First-principles data

Boltzmann transport with scattering in proportion to the density of states (r2SCAN's bands fitted to HSE06's, with spin-orbit coupling) gives Tl<sub>3</sub>GeTe<sub>3</sub> (space group R-3) (temperature: 600, bands: hse06, doping: 19) a thermopower at n = 10¹⁹ cm⁻³ and T = 600 K with a scattering rate proportional to the density of states of -367 uV/K and a Seebeck coefficient at 600 K and a hole concentration of 10¹⁹ cm⁻³ (scattering rate proportional to the DOS) of 457 uV/K.